We ran r2SCAN on CuCd2InS4 (I-42m) and found that its volume of the conventional unit cell is 371.5 Å³ and its number of formula units Z is 2.
We ran PBEsol on W6PdIr (Pm-3) and found that its volume of the conventional unit cell is 123.1 Å³ and its number of atoms in the cell is 8.
We ran r2SCAN on Y$_3$Sc$_3$RhPb$_2$ (P$\bar{6}$2m) and found that its volume of the unit cell is 229.9 Å³, its number of atoms in the cell is 9 and its volume per atom is 25.55 Å³.
We ran PBE on Ti2CrN3 (P-3m1) and found that its conventional cell volume (6 atoms) is 55.94 Å³.
We ran PBEsol on Ti$_8$NbVCo$_2$ (I4/mmm) and found that its conventional cell volume is 356.8 Å³ and its number of formula units Z is 2.
We ran PBE on MgPb$_2$S$_2$Se (Imm2) and found that its unit cell volume (Z = 2) is 301.9 Å³.
When Pb$_3$TiO$_6$ (P4bm) is calculated with r2SCAN, the unit cell volume (Z = 4) is 596.0 Å³.
When Rb$_2$LiIrI$_5$Br (Cm) is calculated with PBEsol, the conventional cell volume is 717.1 Å³ and the number of formula units Z is 2.
When InCu2SnBi (C2/m) is calculated with MACE-MPA-0 (machine-learned potential), the unit cell volume (20 atoms) is 454.9 Å³.
When K$_2$PdCl$_4$ (potassium palladium(II) chloride) (P4/mmm) is calculated with PET-OMAD-S (machine-learned potential), the cell volume V (7 atoms) is 199.7 Å³.
We ran r²SCAN-L on CaNiRuSi$_2$ (I$\bar{4}$m2) and found that its unit cell volume (10 atoms) is 159.8 Å³.
When EuPtTiTe$_5$ (C2/m) is calculated with r2SCAN, the cell volume V is 3021 Å³ and the number of formula units Z is 12.
When LaIr$_2$AsSi (I4mm) is calculated with MACE-MPA-0 (machine-learned potential), the cell volume V (10 atoms) is 183.4 Å³ and the volume per atom is 18.34 Å³.
We ran r²SCAN+U on V$_4$SiO$_{10}$ (P4$_2$/m) and found that its unit-cell volume is 281.4 Å³ and its number of atoms in the cell is 30.
We ran r2SCAN on Nb$_3$V$_3$Al$_2$ (I4mm) and found that its volume of the unit cell (16 atoms) is 250.8 Å³ and its volume per atom is 15.68 Å³.
We ran r2SCAN on Ba$_4$SrO$_5$ (I4/m) and found that its cell volume V is 409.2 Å³ and its number of atoms in the cell is 20.